Simulation summary

Compound	Symmetry	Functional	Remark	Result
In2PaVO8	Cmmm	r2SCAN shifted to the HSE06 gap	-	onset of direct absorption at 1 per μm 3.19 eV; computed onset above band gap 0.37 eV; onset of direct absorption at 10 per μm 3.32 eV; direct absorption at 589 nm 0.00 per μm; efficiency of an ideal solar cell 0.5 μm thick by direct absorption 3.3 %
IrTeBr	P3m1, trigonal	PET-MAD-S 1.6+D3(BJ) (machine-learned potential)	without LO-TO splitting	highest zone-center phonon 223 cm-1
GdCo2Si2	I4/mmm, tetragonal	DFT-r2SCAN	-	nearest neighbours (Co–Si) 2.26 Å; nearest neighbours (Gd–Si) 3.02 Å
YAg2IO6	R-3, rhombohedral	r2SCAN with spin–orbit coupling	-	valence spin splitting 0.00 meV; valence spin splitting coefficient α 0.00 eV Å; conduction spin splitting 0.00 meV; conduction spin splitting coefficient α 0.00 eV Å
LiCuPa2S5	Cmc21, orthorhombic	DFT-r2SCAN	-	field gradient Vzz (Li) -0.032 ×10²¹ V/m²; field gradient's asymmetry (Li) 0.89; quadrupole coupling size (Li) 0.031 MHz; highest NQR line (Li) 0.017 MHz; field gradient Vzz (Cu) 2.68 ×10²¹ V/m²; field gradient's asymmetry (Cu) 0.61
CuRhO2(01-12) on a Ca4Al6O13(100) substrate	-	r2SCAN+rVV10	-	work of separation 1.08 J/m²; shortest distance across 1.80 Å; interface dipole 1.51 eV
NaLiSr2H6	Fm-3m	r2SCAN shifted to the HSE06 gap	-	refractive index at long wavelengths 1.97; electronic permittivity 3.89; refractive index at 589 nm 2.06; onset of direct absorption at 1 per μm 3.83 eV; computed onset above band gap 1.15 eV; onset of direct absorption at 10 per μm 4.34 eV
AgSn5	Cmmm, orthorhombic	DFT-r2SCAN	-	permittivity at 633 nm (ε1) -32; permittivity at 633 nm (ε2) 26
CaLa4Mg2	R-3m, rhombohedral	DFT-r2SCAN	metallic, and in good metals electrons carry most of the heat	bulk over shear modulus 1.95; longitudinal sound speed 3.27 km/s; transverse sound speed 1.80 km/s; mean sound speed 2.01 km/s; Debye temperature 183 K; minimum lattice thermal conductivity 0.36 W/(m K)
C14H12F3NO4	P-1, triclinic	r2SCAN+rVV10	-	mean Bader charge (C) 0.51 e; mean Bader charge (H) 0.06 e; mean Bader charge (O) -1.16 e; mean Bader charge (N) -1.21 e; mean Bader charge (F) -0.67 e
TlMn3(CO3)4	R32, rhombohedral	r2SCAN+U	-	field gradient Vzz (Tl) -6.96 ×10²¹ V/m²; field gradient's asymmetry (Tl) 0.00; field gradient Vzz (Mn) -0.69 ×10²¹ V/m²; field gradient's asymmetry (Mn) 0.49; quadrupole coupling size (Mn) 5.51 MHz; highest NQR line (Mn) 1.58 MHz
Sr3Ga3Ge2TaO14	P321, trigonal	DFT-r2SCAN	-	formation energy -2.60 eV/atom